Computed values

At the PBE level, CsTlTe in P6₃mc shows a volume of the unit cell of 288.2 Å³ and a number of atoms in the cell of 6. According to r²SCAN, ZnV2TeO8 in P-4 has a cell volume V of 403.2 Å³, a number of formula units Z of 2 and a volume per atom of 16.80 Å³. According to SevenNet-l3i5 (machine-learned potential), PtIrSi₂ in P2₁/m has a unit-cell volume of 120.5 Å³ and a number of formula units Z of 2. According to r2SCAN+D3(BJ), Te₄Sb₃AsI₄ in Cm has a unit cell volume of 872.1 Å³ and a number of formula units Z of 2. According to PBE, hexagonal NiSe has a unit cell volume (4 atoms) of 61.95 Å³. At the PET-MAD-S 1.6+D3(BJ) (machine-learned potential) level, Al₃B₂As₅ in Imm2 shows a volume of the unit cell of 373.6 Å³, a number of formula units Z of 2 and a volume per atom of 18.68 Å³. At the PET-MAD-S 1.6 (machine-learned potential) level, Hg3MgSe2Te2 in R3m shows a unit-cell volume (hexagonal axes) of 764.6 Å³ and a number of atoms in the cell of 24. At the optB88-vdW level, BaAgIn₂ in R3m shows a unit-cell volume (hexagonal axes) of 374.4 Å³, a number of atoms in the cell of 12 and a volume per atom of 31.20 Å³. According to PBEsol, CaSbAsO₆ in P312 has a unit cell volume of 112.1 Å³ and a number of formula units Z of 1. According to LDA, AgGa4AlTe8 in P-42m has a unit cell volume (Z = 1) of 406.8 Å³ and a volume per atom of 29.06 Å³. At the r²SCAN level, Hf₄C₂BiSb in P6̄m2 shows a volume of the conventional unit cell of 141.9 Å³ and a number of formula units Z of 1. At the optB88-vdW level, HfNbN₂ in P6̄m2 shows a unit cell volume (Z = 1) of 46.13 Å³.